DFT results

SevenNet-l3i5 (machine-learned potential) predicts that CuCaAs [P63/mmc, no. 194] has a conventional cell volume of 120.5 Å³ and a number of atoms in the cell of 6.

DFT-r2SCAN predicts that half-Heusler NbRuSb [F-43m] has a conventional cell volume (Z = 4) of 233.9 Å³.

rigid-ion Morse (force field) predicts that alpha-cristobalite silica [P41212, no. 92] has a unit cell volume of 159.4 Å³ and a number of formula units Z of 4.

DFT-r2SCAN predicts that PtRh5 [Cmmm, no. 65] has a cell volume V of 167.7 Å³ and a number of atoms in the cell of 12.

r2SCAN+D3(BJ) predicts that Al4SeS3Cl4 [P3m1, no. 156] has a conventional cell volume of 284.8 Å³ and a number of atoms in the cell of 12.

DFT-r2SCAN gives Zr4SnC2Se [P-6m2] a unit cell volume of 138.6 Å³, a number of atoms in the cell of 8 and a volume per atom of 17.33 Å³.

SevenNet-0 (machine-learned potential) predicts that V3C [Pnma] has a conventional cell volume of 177.5 Å³ and a number of formula units Z of 4.

DFT-PBE predicts that barium erbium niobate [I4/m, no. 87] has a unit cell volume of 303.4 Å³ and a number of atoms in the cell of 20.